Calculated properties

With r2SCAN+rVV10, we obtain for Ca4Yb in P63/mmc a unit cell volume of 413.7 Å³ and a number of formula units Z of 2. With MACE-MPA-0 (machine-learned potential), we obtain for InGa3Al4O12 in R3 a cell volume V (hexagonal axes) of 579.0 Å³, a number of formula units Z of 3 and a volume per atom of 9.650 Å³. With AM05, we obtain for YCo2Ge2 in I4/mmm a conventional cell volume of 153.6 Å³ and a number of formula units Z of 2. Calculations on ordered K0.5Rb0.5Au in P4/mmm with OFR2 yield a unit-cell volume of 123.9 Å³ and a number of atoms in the cell of 4.